First-principles data

At the the RPA on the volume (on r²SCAN's orbitals) level, monoclinic Mg₃Ag₇Hg₂ (C2/m) shows a RPA equilibrium volume of 17.94 A^3/atom.

According to the RPA on the volume (on r²SCAN's orbitals), rhombohedral Cu₁₇In₂ (R3̄m) has a RPA equilibrium volume of 13.25 A^3/atom.

According to the RPA on the volume (on r²SCAN's orbitals), trigonal K₂Ga₂Sb₂O₇ (P3̄m1) has a RPA equilibrium volume of 18.00 A^3/atom.